DFT results

According to r2SCAN, YZr4N4 in I4/m has a relative spread of the superconducting gap over the Fermi surface (r2SCAN, with any SOC correction) of 96 %, a clean-limit λ_L (r2SCAN, SOC-corrected where applicable) of 60 nm, a clean-limit coherence length (r2SCAN, with any SOC correction) of 119 nm, a r2SCAN λ⟨ω²⟩ with spin-orbit correction where applied of 929 meV² and an ω_log (r2SCAN, with any SOC correction) of 32.8 meV.
At the r2SCAN level, Ti2Nb2C3Cl2 in R3m shows a relative spread of the superconducting gap over the Fermi surface (r2SCAN, with any SOC correction) of 88 %, a clean-limit λ_L (r2SCAN, SOC-corrected where applicable) of 86 nm, a clean-limit coherence length (r2SCAN, with any SOC correction) of 327 nm, a r2SCAN λ⟨ω²⟩ with spin-orbit correction where applied of 796 meV² and an ω_log (r2SCAN, with any SOC correction) of 32.3 meV.